Calculated properties

[AMSET without the carriers' screening of phonons (r²SCAN's bands fitted to HSE06's, with spin-orbit coupling)] 2H-barium nickel trioxide (space group P63/mmc), temperature: 600, bands: hse06, carriers: electrons, doping: 19: mobility of electrons at 600 K by AMSET = 1 cm²/(V s), mobility of electrons at 600 K by AMSET along the second-best axis = 0.0 cm²/(V s), share of polar phonons in the pure crystal's scattering of electrons at 600 K = 99 %, rate at which polar phonons scatter electrons in the pure crystal at 600 K = 947.9 per ps, mobility with 10¹⁹ electrons per cm³ at 600 K by AMSET = 1 cm²/(V s), conductivity with 10¹⁹ electrons per cm³ at 600 K by AMSET = 1 S/cm